Th2NiB10(010) surface (space group No. 55), 2 B termination above Th | r2SCAN meta-GGA | work function φ: 3.13 eV
Rh2AgB (space group No. 164) | r2SCAN meta-GGA | mean Bader charge on rhodium atoms: -0.14 e | mean Bader charge on silver atoms: 0.03 e | mean Bader charge on boron atoms: 0.26 e
SrBe3O4 (space group No. 190), temperature: 300, mass of: Sr, mass: 16.0 | Boltzmann equation in r²SCAN, with Sr's mass set to 16 | share of κ_lat due to interband phonon tunnelling at room temperature (r2SCAN, Boltzmann equation, mass substitution on one element): 5.00 % | four-phonon contribution to the total scattering rate of heat-carrying phonons at room temperature with one element's mass modified (BTE, r2SCAN): 8.0 % | mean free path above which phonons carry half of the heat at room temperature (Boltzmann transport equation, r²SCAN, altered mass for one element): 12.4 nm | κ_ph,a (300 K, r2SCAN BTE, modified mass for one atomic species): 12.06 W/mK | κ_L along b at room temperature (r2SCAN, phonon BTE, modified mass for one element): 12.06 W/mK | c-axis lattice thermal conductivity at room temperature from the Boltzmann transport equation in r2SCAN with the atomic mass of one element altered: 11.35 W/mK
SnSi2 (space group P3m1), +3.6% biaxial strain in the (0001) plane | r2SCAN meta-GGA | mean atomic volume: 26.1 Å³ per atom
film of zinc-blende beryllium telluride (110) on monoclinic gallium(III) selenide (010) | r²SCAN+rVV10 | ideal work of separation: 1.10 J/m² | minimum atom–atom distance between film and substrate: 2.25 angstrom | interface dipole barrier: 0.483 eV
GeSb4Te6S (space group No. 164) | r²SCAN+rVV10 | mean force-constant self-term for Ge: 43 N/m | mean force-constant self-term for Sb: 73 N/m | mean force-constant self-term for Te: 72 N/m | mean force-constant self-term for S: 44 N/m
tetragonal perovskite SrZrO3, point defect Al_Zr, defect formation energy minimized over growth conditions | r²SCAN with HSE06 band edges (remark: The perfect crystal gains by a distortion that a defect or a carrier set off in another calculation, so it is probably unstable at 0 K, and these numbers are for the undistorted form) | charge-state +2 formation energy (E_F at the VB maximum): -0.30 eV | charge-state +1 formation energy (E_F at the VB maximum): 0.62 eV | charge-state 0 formation energy (E_F at the VB maximum): 1.59 eV | charge-state -1 formation energy (E_F at the VB maximum): 2.80 eV
Immm V3B4(001) on P-4m2 Si3Ge(112) [diamond structure (110)] | r²SCAN+rVV10 (remark: this method failed a lab check: work of separation) | ideal work of separation: 3.99 J/m²